compound & space group & method & colour CIELAB (L*) & colour CIELAB (a*) & colour CIELAB (b*) & colour CIELAB (C*) \\
\hline
SrAg₂P₂ & #139 & DFT (r2SCAN) & 71 & -4 & 4 & 5 \\